## La2O in R-3m
r²SCAN results
width of the hyperbolic range of photon energy: 0.00 eV
chroma C*: 13
lightness L*: 78
redness a*: 1
yellowness b*: 13
least plasma energy over polarisations: 0.84 eV

## LaTe2 in Pma2
r²SCAN results
width of the hyperbolic range of photon energy: 0.00 eV
chroma C*: 5
lightness L*: 64
redness a*: 4
yellowness b*: -2
share of sunlight that a flat surface absorbs: 57 %

## Au3CuRb3 in Cmcm
r²SCAN results
width of the hyperbolic range of photon energy: 0.00 eV
chroma C*: 5
lightness L*: 70
redness a*: 0.00
yellowness b*: 5
least plasma energy over polarisations: 2.13 eV

## stannite-type SnHgCu2Te4
r²SCAN results
width of the hyperbolic range of photon energy: 0.00 eV
chroma C*: 2
lightness L*: 64.5
redness a*: 1
yellowness b*: -1
share of sunlight that a flat surface absorbs: 64 %

## La4Ge3 in I-43d
r²SCAN results
width of the hyperbolic range of photon energy: 0.00 eV
chroma C*: 3
lightness L*: 73
redness a*: -2
yellowness b*: 1
share of sunlight that a flat surface absorbs: 52 %

## IrNi2Ba2 in R-3m
r²SCAN+rVV10 results
width of the hyperbolic range of photon energy: 0.07 eV
chroma C*: 4
lightness L*: 74
redness a*: 3
yellowness b*: -3
least plasma energy over polarisations: 1.49 eV

## Al6Ga2Fe in P-62m
r²SCAN results
width of the hyperbolic range of photon energy: 0.00 eV
chroma C*: 3
lightness L*: 86
redness a*: 0.00
yellowness b*: -3
least plasma energy over polarisations: 2.80 eV